DFT results

orthorhombic Zr3Ti2Zn3 (Immm, No. 71); r2SCAN meta-GGA; ħω_p 2.60 eV; square root of the mean-square Fermi velocity 2.87 ×10⁵ m/s; ρ0 × λ 21.9 ×10⁻¹⁶ Ω m²; ħω_p,min 1.43 eV; plasma frequency along the direction where it is highest 3.13 eV; resistivity × MFP along the best axis 15.1 ×10⁻¹⁶ Ω m²
In5Se (C2/m); r2SCAN meta-GGA; ħω_p 5.19 eV; square root of the mean-square Fermi velocity 9.11 ×10⁵ m/s; ρ0 × λ 17.7 ×10⁻¹⁶ Ω m²; ħω_p,min 4.40 eV; plasma frequency along the direction where it is highest 5.93 eV; resistivity × MFP along the best axis 14.3 ×10⁻¹⁶ Ω m²
orthorhombic Zr2Zn2Ga (Cmmm, No. 65); r2SCAN meta-GGA; ħω_p 3.30 eV; square root of the mean-square Fermi velocity 4.12 ×10⁵ m/s; ρ0 × λ 19.5 ×10⁻¹⁶ Ω m²; ħω_p,min 2.98 eV; plasma frequency along the direction where it is highest 3.71 eV; resistivity × MFP along the best axis 15.6 ×10⁻¹⁶ Ω m²
tetragonal Y2Co4Ge3P (P4mm, No. 99); r2SCAN meta-GGA; ħω_p 3.57 eV; square root of the mean-square Fermi velocity 4.08 ×10⁵ m/s; ρ0 × λ 17.0 ×10⁻¹⁶ Ω m²; ħω_p,min 3.24 eV; plasma frequency along the direction where it is highest 4.15 eV; resistivity × MFP along the best axis 13.7 ×10⁻¹⁶ Ω m²
hexagonal Y10OsAl3 (P63/mmc, No. 194); r2SCAN meta-GGA; ħω_p 1.54 eV; square root of the mean-square Fermi velocity 1.76 ×10⁵ m/s; ρ0 × λ 41.6 ×10⁻¹⁶ Ω m²; ħω_p,min 1.41 eV; plasma frequency along the direction where it is highest 1.60 eV; resistivity × MFP along the best axis 38.4 ×10⁻¹⁶ Ω m²
Ti3Te2Se2 (C2/m); r2SCAN meta-GGA; ħω_p 1.81 eV; square root of the mean-square Fermi velocity 2.50 ×10⁵ m/s; ρ0 × λ 40.4 ×10⁻¹⁶ Ω m²; ħω_p,min 1.20 eV; plasma frequency along the direction where it is highest 2.56 eV; resistivity × MFP along the best axis 22.0 ×10⁻¹⁶ Ω m²
orthorhombic La5PdGa2 (Pbam, No. 55); r2SCAN meta-GGA; ħω_p 1.88 eV; square root of the mean-square Fermi velocity 1.96 ×10⁵ m/s; ρ0 × λ 29.6 ×10⁻¹⁶ Ω m²; ħω_p,min 1.53 eV; plasma frequency along the direction where it is highest 2.16 eV; resistivity × MFP along the best axis 22.2 ×10⁻¹⁶ Ω m²
rhombohedral AgBi2IrO6 (R3, No. 146); r2SCAN meta-GGA; ħω_p 0.59 eV; square root of the mean-square Fermi velocity 1.53 ×10⁵ m/s; ρ0 × λ 229 ×10⁻¹⁶ Ω m²; ħω_p,min 0.41 eV; plasma frequency along the direction where it is highest 0.66 eV; resistivity × MFP along the best axis 186 ×10⁻¹⁶ Ω m²